Calculated properties

## TiPoO4 (Pc)
r2SCANh results
formation energy per atom: -2.2 eV/atom

## sodium lead sulfide (Na2PbS2) (P-3m1)
GGA-PBEsol results
formation energy per atom: -0.8 eV/atom

## BaCaScTaO6 (F-43m)
HSE results
formation energy per atom: -3.3 eV/atom

## As2TeS2 (P2_1)
r2SCAN+rVV10 results
formation energy per atom: -0.1 eV/atom

## lithium chromium protactinium oxide (LiCr2PaO8) (I-4m2)
r²SCAN results
formation energy per atom: -2.5 eV/atom

## Mg-Ru-Sn compound MgRuSn (I4mm)
r²SCAN results
formation energy per atom: -0.2 eV/atom

## cerium iron arsenide (CeFe4As12) (Im-3)
r²SCAN results
formation energy per atom: -0.3 eV/atom

## Ag-La-Cu compound Ag2LaCu (F-43m)
LDA results
formation energy per atom: -0.1 eV/atom

## MnGe3S2Te2 (R-3m)
r2SCAN-L results
remark: doubtful: it includes the strain energy of another functional's geometry
formation energy per atom: -0.2 eV/atom

## cadmium zinc oxide (CdZn2O3) (Cmc2_1)
r²SCAN results
formation energy per atom: -1.5 eV/atom

## tantalum niobium chromium carbide (TaNb4CrC3) (Cm)
HSE results
remark: doubtful: it includes the strain energy of another functional's geometry
formation energy per atom: -0.4 eV/atom

## aluminum carbide (Al2C) (P-3m1)
r²SCAN results
formation energy per atom: -0.1 eV/atom